DFT results

1. strontium bismuth vanadium oxide SrBiVO₅ (P-1), fluorine dopant on an oxygen site (site 3 of 5), 1 in 20: HSE06 hybrid DFT substitution energy E_sub -0.54 eV
2. BaI₂O₆ (C2/c), nitrogen dopant on an oxygen site (site 3 of 3), 1 in 24: MACE-MPA-0 (machine-learned potential) substitution energy E_sub 4.65 eV
3. copper tin gallium oxide CuSn₂GaO₄ (C2/m), sulfur dopant on an oxygen site (next to 1 Ga and 3 Sn), 1 in 16: r²SCAN+rVV10 substitution energy E_sub 3.35 eV
4. CuSbTe (P213), Br substituting for Te, 1 in 8: r²SCAN+SOC (remark: doubtful: it includes the strain energy of another functional's geometry) substitution energy E_sub -0.14 eV
5. SnPb₅S₅Se (P3m1), chlorine dopant on a selenium site, 1 in 4: DFT-LDA (remark: doubtful) substitution energy E_sub -0.59 eV
6. 1T-HfTe2 (P-3m1), W substituting for Hf, 1 in 9: N12 (remark: doubtful: it includes the strain energy of another functional's geometry) substitution energy E_sub 2.79 eV
7. HfPt3Se5Te3 (P3m1), As substituting for Se (site 4 of 5), 1 in 15: r²SCAN+D3(BJ) substitution energy E_sub 0.19 eV
8. strontium manganese antimonide SrMn₂Sb₂ (P-3m1), tellurium dopant on an antimony site, 1 in 12: HSE06 hybrid DFT (remark: doubtful: it includes the strain energy of another functional's geometry) substitution energy E_sub 0.01 eV